Calculated properties

Crystal, Symmetry, Functional, Result
sodium magnesium phosphate, Pnma, DFT (r2SCAN), conventional cell volume (Z = 4) 299.0 Å³; volume per atom 10.68 Å³
Cu4TiTe4, I-42m, DFT (r2SCAN), unit cell volume 427.9 Å³; number of formula units Z 2